At the r²SCAN level, IrSb in P6₃/mmc shows an unscreened intraband plasma energy of 6.73 eV, a minimum Drude plasma frequency over polarization directions of 6.49 eV, a first (lowest) plasmon energy of 21.66 eV, a negative of the ratio of the real to the imaginary part of the permittivity at 633 nm of 0.47, a solar absorptance αs (opaque) of 38 % and a daylight transmittance of a 10 nm film of 36 %. According to r²SCAN, Ba₄Pd₃Cu in Pmm2 has an unscreened intraband plasma energy of 2.93 eV, a minimum Drude plasma frequency over polarization directions of 2.61 eV, a first (lowest) plasmon energy of 6.08 eV, a solar absorptance αs (opaque) of 54 %, a daylight transmittance of a 10 nm film of 39 % and a width of the hyperbolic region of 0.00 eV. At the r²SCAN level, Sr2Pt4Zn5 in Fmmm shows an unscreened intraband plasma energy of 3.80 eV, a minimum Drude plasma frequency over polarization directions of 2.09 eV, a first (lowest) plasmon energy of 10.13 eV, a negative of the ratio of the real to the imaginary part of the permittivity at 633 nm of 0.47, a solar absorptance αs (opaque) of 39 % and a daylight transmittance of a 10 nm film of 32 %. According to r²SCAN, ordered Sr₀.₅Ca₀.₅La in R3m has an unscreened intraband plasma energy of 1.61 eV, a first (lowest) plasmon energy of 8.93 eV, a negative of the ratio of the real to the imaginary part of the permittivity at 633 nm of 0.46, a solar absorptance αs (opaque) of 40 %, a daylight transmittance of a 10 nm film of 33 % and a width of the hyperbolic region of 0.00 eV. According to r²SCAN, Zr₃Fe₂Zn₃ in P6̄2m has an unscreened intraband plasma energy of 3.20 eV, a minimum Drude plasma frequency over polarization directions of 1.87 eV, a first (lowest) plasmon energy of 15.55 eV, a negative of the ratio of the real to the imaginary part of the permittivity at 633 nm of 0.20, a solar absorptance αs (opaque) of 39 % and a daylight transmittance of a 10 nm film of 22 %. According to r²SCAN, Li₈Pb₃ in R3̄m has an unscreened intraband plasma energy of 4.00 eV, a minimum Drude plasma frequency over polarization directions of 2.77 eV, a first (lowest) plasmon energy of 11.63 eV, a negative of the ratio of the real to the imaginary part of the permittivity at 633 nm of 0.20, a solar absorptance αs (opaque) of 47 % and a daylight transmittance of a 10 nm film of 48 %. According to r²SCAN, CaScMg₆ in P6̄m2 has an unscreened intraband plasma energy of 4.15 eV, a minimum Drude plasma frequency over polarization directions of 3.89 eV, a first (lowest) plasmon energy of 10.89 eV, a negative of the ratio of the real to the imaginary part of the permittivity at 633 nm of 0.80, a solar absorptance αs (opaque) of 28 % and a daylight transmittance of a 10 nm film of 29 %. At the r²SCAN level, Hf₃Ni in Cmcm shows an unscreened intraband plasma energy of 2.62 eV, a minimum Drude plasma frequency over polarization directions of 2.22 eV, a first (lowest) plasmon energy of 16.63 eV, a negative of the ratio of the real to the imaginary part of the permittivity at 633 nm of 0.13, a solar absorptance αs (opaque) of 41 % and a daylight transmittance of a 10 nm film of 23 %. At the r²SCAN level, Nb₃Cu₂N in P4₁32 shows an unscreened intraband plasma energy of 2.04 eV, a first (lowest) plasmon energy of 15.00 eV, a solar absorptance αs (opaque) of 41 %, a daylight transmittance of a 10 nm film of 20 % and an average interband dielectric loss factor ε″ over the 800–2500 nm band of 44. According to r²SCAN, Hf6CN in P-31c has an unscreened intraband plasma energy of 2.21 eV, a first (lowest) plasmon energy of 17.69 eV, a solar absorptance αs (opaque) of 48 %, a daylight transmittance of a 10 nm film of 24 %, a width of the hyperbolic region of 0.00 eV and an average interband dielectric loss factor ε″ over the 800–2500 nm band of 32. At the r²SCAN level, Sr₂CaLaPt in P4/mmm shows an unscreened intraband plasma energy of 2.64 eV, a minimum Drude plasma frequency over polarization directions of 2.45 eV, a first (lowest) plasmon energy of 10.05 eV, a negative of the ratio of the real to the imaginary part of the permittivity at 633 nm of 0.94, a solar absorptance αs (opaque) of 41 % and a daylight transmittance of a 10 nm film of 50 %. According to r²SCAN, NbFe₄Pt in F4̄3m has an unscreened intraband plasma energy of 2.83 eV, a first (lowest) plasmon energy of 16.65 eV, a negative of the ratio of the real to the imaginary part of the permittivity at 633 nm of 0.01, a solar absorptance αs (opaque) of 38 %, a daylight transmittance of a 10 nm film of 16 % and an average interband dielectric loss factor ε″ over the 800–2500 nm band of 60. According to r²SCAN, Zr₃Rh₄Si₄ in Immm has an unscreened intraband plasma energy of 3.44 eV, a minimum Drude plasma frequency over polarization directions of 2.51 eV, a first (lowest) plasmon energy of 19.46 eV, a solar absorptance αs (opaque) of 46 %, a daylight transmittance of a 10 nm film of 21 % and a width of the hyperbolic region of 0.00 eV. At the r²SCAN level, Ca3AgZn in P21/m shows an unscreened intraband plasma energy of 3.51 eV, a minimum Drude plasma frequency over polarization directions of 2.88 eV, a first (lowest) plasmon energy of 4.10 eV, a transparency bandwidth above the plasmon resonance of 0.00 eV, a negative of the ratio of the real to the imaginary part of the permittivity at 633 nm of 1.6 and a solar absorptance αs (opaque) of 25 %. According to r²SCAN, La₂Au₃Ga in Imm2 has an unscreened intraband plasma energy of 3.62 eV, a minimum Drude plasma frequency over polarization directions of 3.44 eV, a first (lowest) plasmon energy of 11.34 eV, a negative of the ratio of the real to the imaginary part of the permittivity at 633 nm of 0.20, a solar absorptance αs (opaque) of 41 % and a daylight transmittance of a 10 nm film of 37 %. According to r²SCAN, TiCu₂Zn in F4̄3m has an unscreened intraband plasma energy of 3.75 eV, a first (lowest) plasmon energy of 14.16 eV, a solar absorptance αs (opaque) of 48 %, a daylight transmittance of a 10 nm film of 32 % and an average interband dielectric loss factor ε″ over the 800–2500 nm band of 29. According to r²SCAN, CaAg₄Ga₂ in P4₂/mnm has an unscreened intraband plasma energy of 5.26 eV, a minimum Drude plasma frequency over polarization directions of 5.08 eV, a first (lowest) plasmon energy of 8.05 eV, a negative of the ratio of the real to the imaginary part of the permittivity at 633 nm of 1.1, a solar absorptance αs (opaque) of 28 % and a daylight transmittance of a 10 nm film of 32 %. According to r²SCAN, Ba2Au3Al4Sn in P-4m2 has an unscreened intraband plasma energy of 4.16 eV, a minimum Drude plasma frequency over polarization directions of 2.80 eV, a first (lowest) plasmon energy of 11.61 eV, a negative of the ratio of the real to the imaginary part of the permittivity at 633 nm of 0.32, a solar absorptance αs (opaque) of 39 % and a daylight transmittance of a 10 nm film of 29 %. According to r²SCAN, Pd₇GaAs₂Te₂ in I4/mmm has an unscreened intraband plasma energy of 4.78 eV, a minimum Drude plasma frequency over polarization directions of 1.80 eV, a first (lowest) plasmon energy of 15.39 eV, a negative of the ratio of the real to the imaginary part of the permittivity at 633 nm of 0.61, a solar absorptance αs (opaque) of 32 % and a daylight transmittance of a 10 nm film of 23 %. At the r²SCAN level, Pd₈Zn₂In in Immm shows an unscreened intraband plasma energy of 4.26 eV, a minimum Drude plasma frequency over polarization directions of 4.12 eV, a negative of the ratio of the real to the imaginary part of the permittivity at 633 nm of 0.27, a solar absorptance αs (opaque) of 37 %, a daylight transmittance of a 10 nm film of 23 % and a width of the hyperbolic region of 0.00 eV. At the r²SCAN level, Ca3Mg4In4 in Immm shows an unscreened intraband plasma energy of 3.84 eV, a minimum Drude plasma frequency over polarization directions of 3.33 eV, a first (lowest) plasmon energy of 11.43 eV, a negative of the ratio of the real to the imaginary part of the permittivity at 633 nm of 0.21, a solar absorptance αs (opaque) of 37 % and a daylight transmittance of a 10 nm film of 19 %. At the r²SCAN level, Sc₅CoIr₄ in P4/mmm shows an unscreened intraband plasma energy of 4.01 eV, a minimum Drude plasma frequency over polarization directions of 3.59 eV, a first (lowest) plasmon energy of 12.89 eV, a negative of the ratio of the real to the imaginary part of the permittivity at 633 nm of 0.57, a solar absorptance αs (opaque) of 40 % and a daylight transmittance of a 10 nm film of 38 %. According to r²SCAN, Mg₂Ag₅Sn in I4/mmm has an unscreened intraband plasma energy of 6.84 eV, a minimum Drude plasma frequency over polarization directions of 6.65 eV, a first (lowest) plasmon energy of 8.72 eV, a negative of the ratio of the real to the imaginary part of the permittivity at 633 nm of 1.9, a solar absorptance αs (opaque) of 17 % and a daylight transmittance of a 10 nm film of 30 %. At the r²SCAN level, Rh₂TaSi in I4/mmm shows an unscreened intraband plasma energy of 4.46 eV, a minimum Drude plasma frequency over polarization directions of 4.30 eV, a first (lowest) plasmon energy of 17.03 eV, a solar absorptance αs (opaque) of 46 %, a daylight transmittance of a 10 nm film of 20 % and a width of the hyperbolic region of 0.00 eV.